Calculated properties

1. Y$_4$CuTe (space group Pnma, no. 62): r2SCAN+rVV10 (remark: the magnetic order is undecided) net moment 0.24 μB per atom
2. Ba3BiRu2O9 (space group P-3m1): r2SCAN states at Fermi level with spin-orbit coupling 0.20 per eV per atom
3. Ni(O$_2$)Cl (space group P$\bar{1}$, no. 2): r2SCAN Curie temperature 156 K, mean field temperature 376 K, Curie Weiss temperature 376 K, magnon bandwidth 379 meV
4. NdPd2Si (space group Pnma, no. 62): r2SCAN unscreened plasma energy of free electrons 2.36 eV, least unscreened plasma energy over polarisations 1.70 eV, lowest plasmon 14.00 eV, plasmonic quality −ε1/ε2 at 633 nm 0.02, sunlight absorbed by an opaque piece 46 %, daylight through a 10 nm film 25 %
5. BeZnSn$_2$As$_4$ (space group I$\bar{4}$2m, no. 121), electron carriers: r2SCAN+SOC (remark: The undoped crystal's own electrons and holes change the coefficient by 10 μV/K or more up to 10¹⁸ per cm³ at 600 K and up to 10¹⁹ at 900 K, and the second set's often at heavier doping and lower temperature too. Those values hang on the gap, and on giving electrons and holes the same relaxation time. r2SCAN usually makes a gap too narrow. HSE06 gives these bands a gap of 0.73 eV) Seebeck coefficient at 300 K (doping 1e+18 per cm³) -304 μV/K, Seebeck coefficient at 300 K (doping 1e+19 per cm³) -131 μV/K, Seebeck coefficient at 300 K (doping 1e+20 per cm³) -45 μV/K
6. ε-cobalt monosilicide: PBE energy of formation -0.60 eV per atom [experimental value: formation enthalpy -100 kJ/mol (298 K)]
7. P21/m Pt6Si5(001) on P-3m1 La2O2Se(0001): r2SCAN+rVV10 (remark: this method failed a lab check: work of separation) work of separation 1.66 J/m²
8. tetragonal zircon bismuth vanadium tetraoxide (space group I4$_1$/amd, no. 141), native vanadium interstitial: r2SCAN with HSE06 band edges (remark: further charges may be stable) emission width at 300 K (electron capture at charge +4) 0.57 eV
9. Cu$_2$MgSiTeSe$_3$ (space group Cm, no. 8), vacant Cu site ($\mathrm{Va_{Cu}}$), optimal growth conditions for forming the defect: r2SCAN with HSE06 band edges formation energy with Fermi level at valence band top (charge 0) 0.81 eV, formation energy with Fermi level at valence band top (charge -1) 0.89 eV
10. Fe$_2$Ir$_3$ (space group C2/m, no. 12), up-up-down magnetic order: LDA (remark: doubtful) energy relative to the parallel start -41.26 meV per Fe atom
11. C6H8Cl2O4Pb2 (space group P21/c): r2SCAN+rVV10 shifted to the HSE06 gap refractive index at 589 nm (perpendicular to the bc plane) 1.91, refractive index at 589 nm (along b) 1.93, refractive index at 589 nm (along c) 2.08
12. Y2Zn (space group I4/mmm): r2SCAN wavelength (dip in reflectance) 580 nm, reflectance (dip in reflectance) 46 %